formula  space group  functional  volume of the conventional unit cell (Z = 2) [Å³]  volume per atom [Å³]
Nb2Ru4CuAl3  Amm2  DFT (LDA)  278.0  13.90